DFT results

## AlCa2O6V (space group R-3)
r2SCAN meta-GGA results
density: 4.11 g/cm³
energy above competing phases: 50 meV/atom
cohesive energy: 6.06 eV/atom

## CuEu2LiSb2 (space group Pmma)
r2SCAN meta-GGA results
density: 6.74 g/cm³
energy above competing phases: 27 meV/atom
cohesive energy: 3.44 eV/atom
states at Fermi level: 0.16 per eV per atom

## AgPo2Tb (space group P212121)
r2SCAN meta-GGA results
density: 8.84 g/cm³
energy above competing phases: 39 meV/atom

## Ge3SrY4 (space group P-6c2)
r2SCAN meta-GGA results
density: 5.17 g/cm³
energy above competing phases: 47 meV/atom
cohesive energy: 4.58 eV/atom
states at Fermi level: 0.11 per eV per atom

## MoSCl (space group F-43m)
r2SCAN meta-GGA results
density: 4.67 g/cm³
energy above competing phases: -23 meV/atom
cohesive energy: 4.39 eV/atom

## AgAuSn2 (space group P-3m1)
GGA-PBEsol results
density: 9.980 g/cm³
mean distance to the nearest neighbour: 2.802 Å
lattice constant a: 4.328 Å
lattice constant c: 5.561 Å
mean distance from the Au site to its 8 nearest neighbours: 2.813 Å

## BiBrClI (space group Pnma)
r2SCAN+D4 results
density: 5.03 g/cm³
energy above competing phases: 39 meV/atom

## LiTc3Pd2 (space group P-6m2)
r2SCAN meta-GGA results
density: 10.02 g/cm³
energy above competing phases: 109 meV/atom
cohesive energy: 4.85 eV/atom
states at Fermi level: 0.85 per eV per atom